Simulation summary

At the r2SCAN+D3(BJ) level, CuAu-ordered AlGaN2 shows a cell volume of 43.17 Å³ and a number of formula units Z of 1.

According to PET-OMat-S (machine-learned potential), CuGaSeS (Cc) has a cell volume (Z = 4) of 332.4 Å³ and a volume per atom of 20.77 Å³.